{"formula": "MgCd3Te4", "sg": "I-42m", "xc": "GGA-PBEsol", "cell volume V [Å³]": 544.0, "number of formula units Z": 2}
{"formula": "triclinic Sb3AsN4O4", "sg": "P1", "xc": "HSE", "unit cell volume (12 atoms) [Å³]": 230.1}
{"formula": "orthorhombic CdCoF4", "sg": "Cmmm", "xc": "MACE-MPA-0 (machine-learned potential)", "unit-cell volume [Å³]": 171.3, "number of formula units Z": 2, "volume per atom [Å³]": 14.28}
{"formula": "ScTaO4", "sg": "P-4m2", "xc": "GGA-PBE", "volume of the unit cell (Z = 1) [Å³]": 64.70}